r2SCAN run on Ca4FeNi2C5 (C2/m) finished: magnetic moment = 0.00 μB/formula unit
revTPSS run on Mn2 Se3 (R-3, no. 148) finished: magnetic moment = 0.00 μB/formula unit
r²SCANh run on Na1 O3 Os1 (Pnma, no. 62) (remark: in its own antiferromagnetic order) finished: magnetic moment = 0.00 μB/formula unit
r²SCAN+rVV10 run on Hf2 Pa1 Se6 (C2/m, no. 12) finished: magnetic moment = 0.91 μB/formula unit
LDA run on Ni1 Re1 Sn1 (P-43m, no. 215) finished: magnetic moment = 0.00 μB/formula unit
r2SCAN run on C2 Mn4 Zn1 (Pnma, no. 62) finished: magnetic moment = 10.22 μB/formula unit
r2SCAN run on Heusler Ni2ZrAl finished: magnetic moment = 0.00 μB/formula unit
r²SCAN+U run on Na3Cr2Ti3O10 (P2/m) finished: magnetic moment = 0.00 μB/formula unit
r²SCANh run on chalcopyrite ZnGeP2 (I-42d) finished: magnetic moment = 0.00 μB/formula unit
WC run on La2 Ni1 O6 V1 (P4/mmm, no. 123) (remark: doubtful; another spin order may be lower) finished: magnetic moment = 1.35 μB/formula unit
PBE run on Ba2Y2Sc4O11 (Amm2) finished: magnetic moment = 0.00 μB/formula unit
r2SCAN run on Si4 Ta1 W1 (P4/mmm, no. 123) finished: magnetic moment = 0.00 μB/formula unit
r2SCAN run on V2Co9Pd (P4/mmm) finished: magnetic moment = 10.40 μB/formula unit
PBE run on Ni2 O6 Ru1 Sc1 (R3, no. 146) (remark: not the ground state; doubtful) finished: magnetic moment = 1.21 μB/formula unit
r²SCAN+rVV10 run on Ca2 Li3 O6 Sb1 (C2/m, no. 12) finished: magnetic moment = 0.00 μB/formula unit
r2SCAN run on Ni3 Pt21 Tm8 (Fm-3m, no. 225) (remark: 4f moments left out; the magnetic order is undecided) finished: magnetic moment = 2.32 μB/formula unit
r2SCAN run on Cs1 Mn1 O3 (Pbcm, no. 57) finished: magnetic moment = 0.00 μB/formula unit
r2SCAN run on B1 Br1 O1 (P63/m, no. 176) finished: magnetic moment = 0.00 μB/formula unit
r²SCAN+U run on Li1 Mg14 Ni4 O20 Tc1 (P-1, no. 2) finished: magnetic moment = 1.00 μB/formula unit
r²SCAN+U run on Mg1 O2 V1 (R-3m, no. 166) finished: magnetic moment = 0.00 μB/formula unit
PBEsol run on Co1 Cu1 (R-3m, no. 166) (remark: other calculations of this phase find no net moment) finished: magnetic moment = 1.57 μB/formula unit
r²SCAN+rVV10 run on MnPS4 (P-1) finished: magnetic moment = 0.00 μB/formula unit
optB88-vdW run on Fe1 Mn1 Ni1 Pd1 (P4mm, no. 99) (remark: another spin order may be lower) finished: magnetic moment = 7.40 μB/formula unit
r2SCAN run on bismuth pyrotitanate (P21, no. 4) finished: magnetic moment = 0.00 μB/formula unit